r²SCAN run on TaAg3Ca2O6 [C2/m], evaluated at temperature T = 600 K finished: κ_lat = 3.4 W/(m K), lattice contribution to thermal conductivity in the isotopically pure limit = 3.4 W/(m K), lattice thermal conductivity including grain-boundary scattering (100 nm grains) = 2.5 W/(m K), lattice thermal diffusivity (D_lat) = 1.3 mm²/s, constant-volume volumetric heat capacity ρc_v = 2.56 MJ/(m³ K), anharmonic phonon line width in % of frequency (heat-capacity-weighted average) = 6.6
r²SCAN run on CrON [C2/m], evaluated at temperature T = 600 K finished: phononic part of the thermal conductivity for heat flow along the crystallographic a axis = 15 W/(m K), lattice thermal conductivity κl in the b direction = 14 W/(m K), lattice thermal conductivity along [001] = 18 W/(m K)
r²SCAN+rVV10 run on Ga2Mn2Se5 [P-3m1], evaluated at temperature T = 600 K finished: phononic part of the thermal conductivity for heat flow along the crystallographic a axis = 1.9 W/(m K), lattice thermal conductivity κl in the b direction = 1.9 W/(m K)
r²SCAN run on SiPN3 [Cc], at 600 K finished: κ_lat = 38 W/(m K), lattice contribution to thermal conductivity in the isotopically pure limit = 38 W/(m K), lattice thermal conductivity including grain-boundary scattering (100 nm grains) = 18 W/(m K), lattice thermal diffusivity (D_lat) = 13 mm²/s, constant-volume volumetric heat capacity ρc_v = 2.98 MJ/(m³ K), anharmonic phonon line width in % of frequency (heat-capacity-weighted average) = 0.89
r²SCAN+rVV10 run on Y2Cs3Br9 [R-3c], evaluated at temperature T = 300 K finished: phononic part of the thermal conductivity for heat flow along the crystallographic a axis = 0.29 W/(m K), lattice thermal conductivity κl in the b direction = 0.29 W/(m K), lattice thermal conductivity along [001] = 0.36 W/(m K)
r²SCAN run on Au3Lu3Sb4 [I-43d], evaluated at temperature T = 600 K finished: κ_lat = 0.54 W/(m K), lattice contribution to thermal conductivity in the isotopically pure limit = 0.55 W/(m K), lattice thermal conductivity including grain-boundary scattering (100 nm grains) = 0.45 W/(m K), lattice thermal diffusivity (D_lat) = 0.31 mm²/s, constant-volume volumetric heat capacity ρc_v = 1.75 MJ/(m³ K), anharmonic phonon line width in % of frequency (heat-capacity-weighted average) = 4.3
r²SCAN run on IrF4 [Fdd2], evaluated at temperature T = 300 K finished: κ_lat = 4.5 W/(m K), lattice contribution to thermal conductivity in the isotopically pure limit = 4.5 W/(m K), lattice thermal conductivity including grain-boundary scattering (100 nm grains) = 3.0 W/(m K), lattice thermal diffusivity (D_lat) = 1.7 mm²/s, constant-volume volumetric heat capacity ρc_v = 2.61 MJ/(m³ K), anharmonic phonon line width in % of frequency (heat-capacity-weighted average) = 2.5
r²SCAN+rVV10 run on Ca2BrClF2 [P4mm], at 600 K finished: κ_lat = 1.8 W/(m K), lattice contribution to thermal conductivity in the isotopically pure limit = 1.8 W/(m K), lattice thermal conductivity including grain-boundary scattering (100 nm grains) = 1.6 W/(m K), lattice thermal diffusivity (D_lat) = 0.80 mm²/s, constant-volume volumetric heat capacity ρc_v = 2.22 MJ/(m³ K), anharmonic phonon line width in % of frequency (heat-capacity-weighted average) = 5.9
r²SCAN run on Nd2MoO10Se2 [P-1], evaluated at temperature T = 600 K finished: phononic part of the thermal conductivity for heat flow along the crystallographic a axis = 1.6 W/(m K), lattice thermal conductivity κl in the b direction = 1.7 W/(m K), lattice thermal conductivity along [001] = 1.3 W/(m K)
r²SCAN+rVV10 run on Sr2BaTe3 [P-3m1], evaluated at temperature T = 600 K finished: κ_lat = 3.1 W/(m K), lattice contribution to thermal conductivity in the isotopically pure limit = 3.1 W/(m K), lattice thermal conductivity including grain-boundary scattering (100 nm grains) = 2.5 W/(m K), lattice thermal diffusivity (D_lat) = 2.9 mm²/s, constant-volume volumetric heat capacity ρc_v = 1.06 MJ/(m³ K), anharmonic phonon line width in % of frequency (heat-capacity-weighted average) = 2.3
r²SCAN run on LiPdAlF6 [P-31c], at 600 K finished: κ_lat = 3.2 W/(m K), lattice contribution to thermal conductivity in the isotopically pure limit = 3.2 W/(m K), lattice thermal conductivity including grain-boundary scattering (100 nm grains) = 2.7 W/(m K), lattice thermal diffusivity (D_lat) = 0.88 mm²/s, constant-volume volumetric heat capacity ρc_v = 3.58 MJ/(m³ K), anharmonic phonon line width in % of frequency (heat-capacity-weighted average) = 7.3
r²SCAN+U run on TiCrSbO6 [P42nm], evaluated at temperature T = 600 K finished: κ_lat = 9.7 W/(m K), lattice contribution to thermal conductivity in the isotopically pure limit = 9.7 W/(m K), lattice thermal conductivity including grain-boundary scattering (100 nm grains) = 6.6 W/(m K), lattice thermal diffusivity (D_lat) = 2.7 mm²/s, constant-volume volumetric heat capacity ρc_v = 3.52 MJ/(m³ K), anharmonic phonon line width in % of frequency (heat-capacity-weighted average) = 2.4